{"formula": "rhombohedral Cd6Se5Te", "sg": "No. 146", "xc": "Stillinger-Weber (force field)", "unit cell volume (hexagonal axes) [Å³]": 1032, "number of atoms in the cell": 36, "volume per atom [Å³]": 28.66}
{"formula": "trigonal Au2Se", "sg": "No. 164", "xc": "r2SCAN", "unit cell volume (3 atoms) [Å³]": 60.27}
{"formula": "monoclinic NdO2 (neodymium dioxide)", "sg": "No. 12", "xc": "PET-OMat-S+D3(BJ) (machine-learned potential)", "unit cell volume (12 atoms) [Å³]": 174.1}
{"formula": "hexagonal MoRu3", "sg": "No. 187", "xc": "r2SCAN", "unit cell volume [Å³]": 56.09, "number of atoms in the cell": 4}